Simulation summary

Ca3SbP (No. 62), at a temperature of 600 K / r2SCAN+rVV10 / median mean free path of heat carriers: 1.6 nm / median speed of heat-carrying phonons: 2.0 km s⁻¹ / median relaxation time τ of the heat carriers: 0.92 ps
TbCoSi2 (No. 63) / r2SCAN meta-GGA / E_f: -0.76 eV atom⁻¹
Y2Ir3CuP4 (P-4m2) / r2SCAN meta-GGA / cell volume per atom: 16.1 Å^3/atom
La3Pd2In9 (No. 71) / r2SCAN meta-GGA / electronic DOS at the Fermi energy: 0.36 per eV per atom
orpiment (As2S3), biaxial ε∥ = -2%, (010) plane / HSE06+D3(BJ) / calculated band gap: 2.67 eV [experimental value: unstrained As2S3 (monoclinic, P21/c): band gap = 2.5 eV]
CeTiO3Br (C2/m) / HSE06 hybrid DFT / calculated direct band gap: 2.62 eV
Li3SbO4 (No. 13) / r2SCAN meta-GGA / Eg (r2SCAN, no SOC): 4.10 eV
Sc2AsSe (No. 194) / r2SCAN meta-GGA / ρab (phonon-limited, 300 K): 20.09 μΩ cm / phonon-limited electrical resistivity ρc at 300 K: 75.95 μΩ cm / electron-phonon coupling parameter: 0.276 / electron mean free path at 300 K: 6.674 nm
Y2CuAuO4 (P-6m2), at 300 K / r2SCAN meta-GGA / lattice thermal conductivity along the a axis: 11 W/mK / κph ∥ b: 11 W/mK / κL,c: 11 W/mK
Ca4Sb2Te (No. 122), at a temperature of 300 K / r2SCAN+rVV10 / median mean free path of heat carriers: 22 nm / median speed of heat-carrying phonons: 2.3 km s⁻¹ / median relaxation time τ of the heat carriers: 8.0 ps
YAgO2 (P63/mmc), at 300 K / r2SCAN meta-GGA / upper cut-off frequency enclosing 50% of the integrated spectral thermal conductivity κ(ω): 55 cm-1 / upper cut-off frequency enclosing 90% of the integrated spectral thermal conductivity κ(ω): 172 cm-1
C15 TaV2 (Fd-3m), Au substituting for V, 1 in 16 / r2SCAN+SOC / average DOS within approximately ±0.4 eV of the Fermi level: 0.700 states/eV per atom
La2Ni3RhSn4 (No. 115) / r2SCAN meta-GGA / La-5d N(EF) per eV per La atom: 0.72 / La-4f N(EF) per eV per La atom: 0.081 / Ni-3d N(EF) per eV per Ni atom: 0.48 / Rh-4d N(EF) per eV per Rh atom: 0.63 / Sn-5s N(EF) per eV per Sn atom: 0.031 / Sn-5p N(EF) per eV per Sn atom: 0.35
NbSb3O8 (No. 7) / r2SCAN meta-GGA / cV(298 K): 0.392 J g⁻¹ K⁻¹
CrTeSe4 (P2/m) / r2SCAN+rVV10 / electronic DOS at the Fermi energy: 0.27 per eV per atom
Ta2Zr2Ru (No. 139) / DFT (PBEsol) / lowest zone-centre optic mode frequency (negative when imaginary): 84.58 cm-1
ErMg3Ni8 (No. 160) / r2SCAN meta-GGA / cell volume per atom: 13.3 Å^3/atom
AcHf2N3 (No. 71) / Meep, on r2SCAN / polarization extinction ratio (PER) of the wire grid at 365 nm: 12.7 dB / transmission of the wire grid at 365 nm: 70 %
YNiO2 (No. 123), in the LaNiO2 lattice / HISS / calculated band gap: 0.00 eV
SnN2Te2 (No. 12) / r2SCAN+rVV10 / spectral reflectance R(λ) at 450 nm: 37 % / spectral reflectance R(λ) at 550 nm: 32 % / spectral reflectance R(λ) at 633 nm: 31 % / spectral reflectance R(λ) at 650 nm: 31 %
Ra2YbRuO6 (Fm-3m) / r2SCAN meta-GGA / crystal binding energy relative to isolated atoms: 5.41 eV atom⁻¹ / density: 9.26 g/cm^3
Sr3P2O8(0001)/CoF2(101) heterojunction / r2SCAN+rVV10 with HSE06 band edges / VBO (Sr3P2O8 − CoF2): 1.72 eV / CBO (Sr3P2O8 − CoF2): 4.29 eV
MgIn2S4 (No. 121) / DFT (PBEsol) / VRH shear modulus G: 16.03 GPa / Young's modulus (Voigt–Reuss–Hill average): 41.18 GPa / second-order elastic constant C11: 46.79 GPa / second-order elastic constant C12: 34.74 GPa / second-order elastic constant C13: 22.48 GPa
amorphous Si0.617C0.319N0.064:H (6 at.% H, density 2.078 g/cm³) / r2SCAN+rVV10 (remark: a learned potential made the glass) / Young's modulus of elasticity: 111.470 GPa / avg. bond length: 2.016 angstrom / formation energy: 0.186 eV atom⁻¹ / pressure P: -4.961 GPa